First-principles data

| compound | symmetry | method | result |
|---|---|---|---|
| tetragonal Mg₂MnRh₅B₂ | P4/mbm | r2SCAN | modulus of rigidity (G) 88.2 GPa; Young's modulus 228 GPa; transverse contraction ratio 0.29; density ρ 8.28 g/cc; inverse volume compressibility 180 GPa; universal anisotropic index 0.21 |
| rhombohedral CdCN₂ | R3̄m | r2SCAN | magnetic moment per atom 0.00 μB per atom |